- Sc32RuBi15Sb16(100) (space group Pm-3m, cubic): r²SCAN r²SCAN adsorption energy E_ads of molecularly adsorbed N2 -2.44 eV
- Y6In3O(001) (space group Cmc2_1, orthorhombic): r²SCAN r²SCAN adsorption energy E_ads of molecularly adsorbed N2 -3.84 eV